First-principles data

We ran PBE on GdAl2 (space group P6/mmm) and found that its unit cell volume (3 atoms) is 64.44 Å³ and its volume per atom is 21.48 Å³.
When Sn₂Ge₃ (space group R3m) is calculated with PBEsol, the unit cell volume (hexagonal axes) is 823.9 Å³, the number of formula units Z is 6 and the volume per atom is 27.46 Å³.
We ran SOGGA11 on Ag₅Au₃ (space group P4/mmm) and found that its unit-cell volume is 144.1 Å³ and its number of formula units Z is 1.
We ran PBEsol on MgCd2ZnTe4 (space group I-4) and found that its cell volume V is 516.5 Å³, its number of formula units Z is 2 and its volume per atom is 32.28 Å³.
We ran HSE06 on Ba₃Sc₂WO₉ (space group P-3m1) and found that its unit cell volume is 208.8 Å³, its number of atoms in the cell is 15 and its volume per atom is 13.92 Å³.
When Ta2NbMo5 (space group I4/mmm) is calculated with r2SCAN+SOC, the volume of the conventional unit cell is 262.2 Å³ and the number of formula units Z is 2.
We ran PET-OMat-S (machine-learned potential) on Ga₃NPAs (space group P3m1) and found that its volume of the conventional unit cell is 111.8 Å³, its number of atoms in the cell is 6 and its volume per atom is 18.64 Å³.
We ran r2SCAN+U on Ni2Al2O5 (space group C2/m) and found that its unit cell volume is 337.7 Å³, its number of atoms in the cell is 36 and its volume per atom is 9.380 Å³.
We ran r2SCAN on K₂Sn₂O₃ (space group R32) and found that its unit cell volume (hexagonal axes, Z = 3) is 446.7 Å³.
When TaRuCoPt (space group P4mm) is calculated with PET-OMat-S (machine-learned potential), the conventional cell volume (4 atoms) is 58.66 Å³.
We ran r2SCAN+rVV10 on CuTe₂ (copper ditelluride) (space group P-3m1) and found that its unit cell volume (3 atoms) is 69.75 Å³.
When LuPuO4 (space group P4/mmm) is calculated with r2SCAN+U, the volume of the conventional unit cell (Z = 1) is 73.02 Å³ and the volume per atom is 12.17 Å³.
We ran LDA on AlLaAgIn (space group F-43m) and found that its volume of the unit cell (Z = 4) is 354.3 Å³ and its volume per atom is 22.15 Å³.
When C6H8Cl2N2Pd (space group P2/c) is calculated with rVV10, the volume of the conventional unit cell (38 atoms) is 428.8 Å³.
We ran HSE06 on PbAgBi (space group P6₃mc) and found that its unit cell volume (Z = 2) is 168.7 Å³ and its volume per atom is 28.12 Å³.
We ran PBEsol on beta′-Ni₂TiAl and found that its conventional cell volume is 198.0 Å³ and its number of atoms in the cell is 16.